DFT results

* Al$_{4}$GaN$_{5}$(10-3) slab in P2$_{1}$: r2SCAN+rVV10 surface energy γ 2.50 J m-2